DFT results

Formula	Symmetry	Theory	Result
MnTiMoO₆ (manganese titanium molybdenum oxide)	P4₂nm	r²SCAN+U	principal EFG component Vzz at the Mn site 4.92 ×10²¹ V/m²; asymmetry parameter η of the Mn EFG tensor 0.17; Mn quadrupolar coupling magnitude 39.2 MHz; highest NQR transition frequency for Mn 11.7 MHz; principal EFG component Vzz at the Ti site -4.61 ×10²¹ V/m²; asymmetry parameter η of the Ti EFG tensor 0.63
Ca₂MgGeN	P4/mmm	SevenNet-l3i5 (machine-learned potential)	G_Hill 42.28 GPa; Young's modulus (Voigt–Reuss–Hill average) 105.0 GPa; elastic tensor component C11 132.0 GPa; elastic tensor component C12 22.15 GPa; elastic tensor component C13 43.00 GPa; elastic tensor component C33 129.1 GPa
Ti₃CuC (titanium copper carbide)	Cmcm	r²SCAN	reflectance at a wavelength of 450 nm 40 %; reflectance at a wavelength of 550 nm 44 %; reflectance at a wavelength of 633 nm 50 %; reflectance at a wavelength of 650 nm 52 %
Rb₃Cu₂MnBr₈ (rubidium copper manganese bromide)	P3̄m1	r²SCAN+U+rVV10	average partial charge on rubidium by Bader partitioning 0.87 e; average partial charge on copper by Bader partitioning 0.68 e; average partial charge on manganese by Bader partitioning 1.35 e; average partial charge on bromine by Bader partitioning -0.66 e